First-principles data

compound & symmetry & case & theory & result & observed \\
\hline
rock-salt barium oxide & #225 & - & DFT-r2SCAN & formation enthalpy -2.69 eV per atom & formation enthalpy = -553.5 kJ/mol \\
ScPd & Cmcm & - & DFT-r2SCAN & density of states at the Fermi level 0.67 per eV per atom & - \\
TaWMo2 & P4/mmm & - & DFT-r2SCAN & Ta-5d N(E$_{F}$) per eV per Ta atom 0.26; W-5d N(E$_{F}$) per eV per W atom 0.22; Mo-4d N(E$_{F}$) per eV per Mo atom 0.44 & - \\
orthorhombic La$_{3}$SbO$_{7}$ & #63 & - & DFT-r2SCAN & D$_{calc}$ 6.53 g/cm³; ΔE vs. competing phases -77 meV/atom; cohesive energy E$_{c}$ 6.27 eV per atom & - \\
triclinic SrCaNi(PO$_{4}$)$_{2}$ & #2 & - & r²SCAN+U & elastic tensor component C$_{11}$ 138 GPa; elastic tensor component C$_{12}$ 56.0 GPa; elastic tensor component C$_{13}$ 67.8 GPa; elastic tensor component C$_{22}$ 151 GPa; elastic tensor component C$_{23}$ 51.9 GPa; elastic tensor component C$_{33}$ 143 GPa & - \\
monoclinic ordered InSi$_{0.5}$Ge$_{0.5}$S$_{3}$ & #8 & - & rVV10 & electron band mass 0.40 m_0 & - \\
WHfMoO6 & P312, No. 149 & - & PET-OMat-S (machine-learned potential) & frequency of the lowest Γ-point optical mode (negative values denote imaginary frequencies) 103.9 1/cm & - \\
monoclinic Sc$_{2}$Ni$_{2}$Ga & #15 & - & DFT-r2SCAN & Ni quadrupolar coupling constant C$_{Q}$ (absolute value) 19.1 MHz; frequency of the uppermost Ni NQR line 9.56 MHz; EFG V$_{zz}$ (Ga) -4.74 ×10²¹ V/m²; EFG asymmetry parameter η at the Ga site 0.43; Ga quadrupolar coupling constant C$_{Q}$ (absolute value) 19.6 MHz; frequency of the uppermost Ga NQR line 10.1 MHz & - \\
monoclinic In$_{2}$Ga$_{5}$P$_{4}$As$_{3}$ & #8 & - & PET-OMAD-S (machine-learned potential) & modulus of rigidity (Hill average) 36.64 GPa; Hill Young's modulus E$_{H}$ 93.04 GPa; ν$_{H}$ 0.270; Vickers hardness (empirical model) 5.532 GPa; polycrystalline longitudinal sound velocity 4.887 km s⁻¹; transverse sound velocity v$_{t}$ of the polycrystalline aggregate 2.744 km s⁻¹ & - \\
tetragonal ordered Sr$_{0.25}$Ca$_{0.75}$Au & #123 & - & DFT-r2SCAN & avg. Im ε$_{inter}$ for λ from 800 to 2500 nm 4.8 & - \\
orthorhombic Nb$_{2}$PS$_{10}$ & #18 & - & r²SCAN and r²SCAN+rVV10 & high-frequency relative permittivity 5.17; ionic part of the relative permittivity 0.54; index of refraction 2.27; birefringence Δn 0.482; below-gap reflectance 0.151; electronic polarizability volume 44.9 Å³ per formula unit & - \\
tetragonal AgMg$_{2}$GaSe$_{4}$ & #121 & - & r²SCAN+rVV10 & incompressibility 55 GPa & - \\
rhombohedral Li$_{3}$LaSe$_{3}$ & #148 & - & DFT-r2SCAN & mean Bader effective charge Q$_{B}$ of Li 0.88 e; mean Bader effective charge Q$_{B}$ of La 1.85 e; mean Bader effective charge Q$_{B}$ of Se -1.50 e & - \\
Nb5Mo4 & I4/mmm & (110) surface, 20.4 Å film & DFT-PBEsol & N(E) within ~0.2 eV of E$_{F}$ 0.775 states/eV per atom & - \\
tetragonal Cs$_{2}$TlSn$_{2}$Br$_{7}$ & #139 & - & r²SCAN + spin-orbit coupling & valence-band spin splitting Δ$_{v}$ 0.00 meV; VB spin-splitting coefficient α 0.00 eV Å; CB spin splitting 0.00 meV; linear spin-splitting coefficient of the conduction band 0.00 eV Å & - \\
C8H8NO9Pr & P-1 & - & r²SCAN+rVV10 & m$_{h}$* at 21° from [1$\bar{1}$0] 5.4 m_0; m$_{h}$* at 13° from [110] 32 m_0 & - \\